Computed values

formula & space group & system & functional & conduction band edge spin splitting (r2SCAN+G0W0 with SOC) [eV] & position of the lowest empty d state relative to the CBM from r²SCAN-based G₀W₀ with spin-orbit coupling [eV] \\
\hline
LaCu$_{2}$O$_{4}$ & C2/c & start: r²SCAN & spin-polarised G0W0 from r²SCAN (with PBEsol+U's spin-orbit coupling added) & 0.00 & 0.00 \\